Calculated properties

DFT (r2SCAN) gives rock-salt PbSe (Fm-3m) (-2.4% biaxial strain in the (110) plane) a lowest zone-center optical phonon frequency (negative if imaginary) of 18.94 cm-1.
DFT-PBEsol gives Rb2Li2CaZnSe4 (C222) a lowest zone-center optical phonon frequency (negative if imaginary) of 44.74 cm-1, a ⟨ε_∞⟩ of 4.536 and a directionally averaged long-wavelength refractive index of 2.130.
MACE-MPA-0 (machine-learned potential) gives Ir₂Ni₄Ga₂C (P4/mmm, no. 123) a lowest zone-center optical phonon frequency (negative if imaginary) of -33.69 cm-1.
rVV10 gives BaPbI (R3̄m, no. 166) (uniaxial strain ∥ [112̄0]: +3%, transverse dimensions constant) a lowest zone-center optical phonon frequency (negative if imaginary) of 35.10 cm-1.
DFT (r2SCAN) gives Ta2W5 (R-3m) a lowest zone-center optical phonon frequency (negative if imaginary) of 136.7 cm-1.
DFT-PBEsol gives YZrCu2Ga2 (P-6m2) a lowest zone-center optical phonon frequency (negative if imaginary) of 77.94 cm-1.
MACE-MPA-0+D3(BJ) (machine-learned potential) predicts that Ba3NiO4 (R-3c) (+2.4% uniaxial strain along [11-20]) has a lowest zone-center optical phonon frequency (negative if imaginary) of 52.31 cm-1.
DFT-PBEsol predicts that CaSrAgGa (F4̄3m, no. 216) has a lowest zone-center optical phonon frequency (negative if imaginary) of 62.49 cm-1, an electron-phonon mass enhancement parameter λ of 0.481 and an electron mean free path (EMFP) at 300 K of 4.805 nm.